We ran DFT-r2SCAN on NaCePu₂S₄ (No. 10) and found that its E_hull is 24 meV per atom, its crystal binding energy relative to isolated atoms is 5.03 eV per atom, its N(E_F) is 0.45 per eV per atom, its bare Sommerfeld coefficient is 8.48 mJ/(mol K²), its D_calc is 6.88 g/cc and its SOC-corrected formation energy is -2.084 eV per atom.